Calculated properties

r2SCAN predicts that cubic BaCaAlTaO6 (space group #216) has a unit cell volume (Z = 4) of 480.4 Å³ and a volume per atom of 12.01 Å³.
r2SCAN predicts that YScAl4 (space group F-43m) has a unit cell volume (24 atoms) of 458.9 Å³.
PBE+D3 predicts that titanite-type CaSi2O5 has a unit cell volume of 324.2 Å³, a number of formula units Z of 4 and a volume per atom of 10.13 Å³.
SevenNet-0+D3(BJ) (machine-learned potential) predicts that monoclinic MgZn2O3 (space group #11) has a unit cell volume of 117.0 Å³ and a number of atoms in the cell of 12.
rVV10 predicts that B2 ScPt (space group Pm-3m) has a unit cell volume (Z = 1) of 36.70 Å³.
SevenNet-l3i5+D3(BJ) (machine-learned potential) predicts that cubic Sr2NF (space group #227) has a unit cell volume of 1195 Å³, a number of formula units Z of 16 and a volume per atom of 18.68 Å³.
SevenNet-l3i5 (machine-learned potential) gives RhNi2Cu2Al5 (space group P4mm) a unit cell volume of 128.5 Å³ and a number of atoms in the cell of 10.
r2SCAN predicts that EuAl2Ge2 (space group P-3m1) has a unit cell volume of 110.7 Å³ and a number of formula units Z of 1.
r2SCAN gives rhombohedral Pt2Al3Si (space group #160) a unit cell volume (hexagonal axes) of 300.6 Å³ and a number of formula units Z of 3.
HSE06 gives tetragonal Cs2CaMgSb2 (space group #115) a unit cell volume of 240.7 Å³, a number of atoms in the cell of 6 and a volume per atom of 40.12 Å³.
r2SCAN gives monoclinic TaV5C6 (space group #12) a unit cell volume of 224.2 Å³ and a number of atoms in the cell of 24.
SevenNet-l3i5 (machine-learned potential) predicts that Ni5Co3Al8 (space group Pmmm) has a unit cell volume of 191.3 Å³, a number of formula units Z of 1 and a volume per atom of 11.96 Å³.
LDA predicts that Ta2Li (space group P21/m) has a unit cell volume (6 atoms) of 101.2 Å³.
r2SCAN+U predicts that rutile FeO2 has a unit cell volume (6 atoms) of 60.60 Å³ and a volume per atom of 10.10 Å³.
r2SCAN gives Ac4Sc3O10 (space group P21/c) a unit cell volume of 501.5 Å³ and a number of atoms in the cell of 34.
r2SCAN gives CaSnSeO6 (space group P312) a unit cell volume of 114.1 Å³ and a number of atoms in the cell of 9.